Calculated properties

* Al12GaMg16 (R3m, rhombohedral): r2SCAN enthalpy of formation -0.01 eV per atom
* PaNiTlS3 (Cmcm, orthorhombic): r2SCAN shifted to the HSE06 gap calculated onset energy in excess of the band gap E_g 0.16 eV, direct absorption onset at α = 10 μm⁻¹ 1.77 eV, optical absorption coefficient for vertical transitions at a wavelength of 589 nm 22 per μm, theoretical maximum power conversion efficiency of a 0.5 μm thick solar cell from direct absorption 27.3 %
* Pb2K6O5(101) surface (P-1, triclinic), terminated by O over 2 K: r2SCAN unoccupied surface-state depth (E_c − E_ss) 0.69 eV, direction-averaged surface stress (tensile positive) 0.4 N/m
* Rb3Na3MnBr8 (R-3m): HSE06 calculated minimum direct band gap 4.57 eV
* Tl2SiSe3 (P-1): r2SCAN+rVV10 elastic tensor component C24 -2.2 GPa, elastic tensor component C25 -1.8 GPa, elastic tensor component C26 -8.6 GPa, elastic tensor component C34 5.4 GPa, elastic tensor component C35 2.4 GPa, elastic tensor component C36 3.5 GPa
* Al2TeS4 (I4/m): r2SCAN ∂E_g/∂p -57.3 meV/GPa, calculated dE_g/d ln V 1.14 eV, bulk modulus under hydrostatic loading 19.9 GPa
* Pr2O2S (P-3m1): r2SCAN conduction-band density-of-states effective mass 1.1 m0, effective density of states for electrons at T = 300 K 2.7e+19 per cm³, gap to the next-higher conduction band 2.14 eV, hole effective mass 1.4 m0, valence-band density-of-states effective mass 2.8 m0, VB effective density of states at 300 K 1.2e+20 per cm³
* WNiBa2O6(100) surface (Fm-3m, cubic), terminated by a half layer of Ba over O, from the bulk band edges: r2SCAN+U E_vac − E_CBM 0.34 eV
* LaAgMo2O8 (I-4): r2SCAN hole polaron coupling constant (Froehlich alpha) 8.45, average energy of the polar longitudinal-optic modes 48 meV
* IrRh4Nb5 (P4/mmm, tetragonal): r2SCAN CIELAB lightness 83, CIELAB red-green coordinate a* -2, b* 0.00, chroma in the CIE L*a*b* colour space 2
* MgCeN2 (Pnma, orthorhombic): r2SCAN+SOC magnitude of the valence-band spin splitting 0.00 meV, VB spin-splitting coefficient α 0.00 eV Å, conduction-band spin splitting 0.00 meV, k-linear conduction-band spin-splitting coefficient 0.00 eV Å
* BaThBr6 (Pmma), Ba on Th's site, in the growth that favours it most: r2SCAN+rVV10 with HSE06 band edges (remark: further charges may be stable) formation energy (E_F = E_g/2) 0.79 eV
* Ta3ZnMg4N8 (R-3m, rhombohedral): r2SCAN enthalpy of formation -1.14 eV per atom
* Cu6La2Sr(10-10) surface (P6/mmm, hexagonal), film thickness 19.1 Å: BEEF-vdW average DOS within approximately ±0.2 eV of the Fermi level 0.742 states/eV per atom
* AgNiLa3 (C2/m, monoclinic): r2SCAN maximum ρλ over the transport axes 33.9 ×10⁻¹⁶ Ω m², transport spin polarization P_t -3 %
* RhPdSe4 (P2/m, monoclinic): r2SCAN+rVV10 bulk modulus B_0 68 GPa